- tetragonal CrPt6As (space group P4/mmm): PBEsol (remark: doubtful) magnetocrystalline anisotropy energy (positive for an easy axis) 0.599 meV per atom, magnetocrystalline anisotropy constant K (K > 0 for an easy axis) 6.423 MJ/m³